Computed values

| formula | symmetry | theory | result |
|---|---|---|---|
| Re(NH3)2O(OH)2·2H2O | C2 | the RPA on the spins' coupling (on r²SCAN+U's orbitals) | RPA energy gain of ferromagnetic over antiparallel alignment -569 meV per magnetic atom; RPA superexchange coupling across one anion -284.6 meV |
| MnAgF₆ | P1̄, no. 2 | the RPA on the spins' coupling (on r²SCAN+U's orbitals) | RPA energy gain of ferromagnetic over antiparallel alignment -13 meV per magnetic atom |